First-principles data

NbVW [P$\bar{3}$m1, #164], shear strain of +3.6% between the [0001] and [1$\bar{1}$00] directions / HISS (remark: doubtful: it relaxed to a cell whose proportions differ from the given one's by over 8%) / softest optical mode frequency at q = 0 (negative if unstable): 123.8 cm^-1
Nb2Pd [Fmmm] / PET-MAD-S 1.6 (machine-learned potential) / softest optical mode frequency at q = 0 (negative if unstable): 76.05 cm^-1
Ag$_{2}$CuMg$_{3}$ [P4/mmm, #123] / PBEsol / softest optical mode frequency at q = 0 (negative if unstable): 81.52 cm^-1 / phonon-induced electrical resistivity parallel to the basal plane at 300 K: 3.986 μΩ-cm / c-axis resistivity due to electron-phonon scattering at 300 K: 4.379 μΩ-cm / electron-phonon coupling strength λ: 0.240 / electron MFP at 300 K: 23.56 nm
NbRh2Al3 [P4/mmm], -2% biaxial strain in the (001) plane / r²SCAN / softest optical mode frequency at q = 0 (negative if unstable): 118.6 cm^-1
HgMg3Se4 [P-43m] / r²SCAN / softest optical mode frequency at q = 0 (negative if unstable): 41.26 cm^-1
Ge$_{4}$SiSn [Imm2, #44], pressurized to 1.5 GPa / HSE06 / softest optical mode frequency at q = 0 (negative if unstable): 64.91 cm^-1
CNTi$_{2}$W$_{2}$ [Imm2, #44] / MACE-MPA-0 (machine-learned potential) (remark: doubtful: it relaxed to a cell whose proportions differ from the given one's by over 8%) / softest optical mode frequency at q = 0 (negative if unstable): 79.68 cm^-1
CSnZr$_{2}$ MAX phase / r²SCAN / softest optical mode frequency at q = 0 (negative if unstable): 68.05 cm^-1
Cl$_{2}$F$_{4}$Rb$_{2}$Ti [C2/m, #12] / PBEsol / softest optical mode frequency at q = 0 (negative if unstable): 35.74 cm^-1 / average high-frequency dielectric constant: 2.615 / mean long-wavelength refractive index: 1.617
Ag$_{5}$CdSr [I$\bar{4}$m2, #119] / r²SCAN / softest optical mode frequency at q = 0 (negative if unstable): 62.66 cm^-1
AsPd$_{2}$SiSr [I4mm, #107], with the lattice vectors of SrPd$_{2}$SiP / PBEsol / softest optical mode frequency at q = 0 (negative if unstable): 89.92 cm^-1
GaN$_{3}$Sc$_{2}$ [P3m1, #156] / PET-OMAD-S (machine-learned potential) / softest optical mode frequency at q = 0 (negative if unstable): 97.92 cm^-1
AsHf$_{4}$N$_{2}$Sb [P$\bar{6}$m2, #187] / PBEsol / softest optical mode frequency at q = 0 (negative if unstable): 75.46 cm^-1 / phonon-induced electrical resistivity parallel to the basal plane at 300 K: 30.09 μΩ-cm / c-axis resistivity due to electron-phonon scattering at 300 K: 30.62 μΩ-cm / electron-phonon coupling strength λ: 0.396 / electron MFP at 300 K: 7.455 nm
F$_{6}$FrPt [R$\bar{3}$m, #166], (0001) in-plane biaxial strain of +2%, no out-of-plane cell relaxation / HSE03 / softest optical mode frequency at q = 0 (negative if unstable): 31.72 cm^-1
Co$_{2}$InSc [Fm$\bar{3}$m, #225] / optB86b-vdW / softest optical mode frequency at q = 0 (negative if unstable): 191.5 cm^-1
MgOSc$_{3}$ [Cmmm, #65] / MACE-MPA-0 (machine-learned potential) / softest optical mode frequency at q = 0 (negative if unstable): 120.7 cm^-1
CrMoNi8 [P4/m] / HSE06 / softest optical mode frequency at q = 0 (negative if unstable): 145.2 cm^-1
monoclinic indium vanadate [C2/m, #12] / HSE06 / softest optical mode frequency at q = 0 (negative if unstable): 47.68 cm^-1
Ta4NiCo [I422], +0.5% uniaxial strain along [001] / SevenNet-l3i5 (machine-learned potential) / softest optical mode frequency at q = 0 (negative if unstable): 75.82 cm^-1
ordered Hf$_{0.5}$Zr$_{0.5}$B$_{2}$ [Immm, #71] / MACE-MPA-0 (machine-learned potential) / softest optical mode frequency at q = 0 (negative if unstable): 177.1 cm^-1
BaCd$_{2}$O$_{3}$ [P$\bar{3}$m1, #164] / PBEsol / softest optical mode frequency at q = 0 (negative if unstable): 65.25 cm^-1 / c-axis lattice thermal conductivity at 300 K: 2.675 W/m·K
Te2P2Se [R-3m] / rev-vdW-DF2 / softest optical mode frequency at q = 0 (negative if unstable): 60.86 cm^-1
CaCo$_{2}$SbSi [I4mm, #107], +2.4% biaxial strain parallel to (001) / r²SCAN / softest optical mode frequency at q = 0 (negative if unstable): 143.4 cm^-1
NbO$_{5}$V [Pmn2$_{1}$, #31] / r²SCAN / softest optical mode frequency at q = 0 (negative if unstable): 39.76 cm^-1 / average high-frequency dielectric constant: 5.063 / mean long-wavelength refractive index: 2.250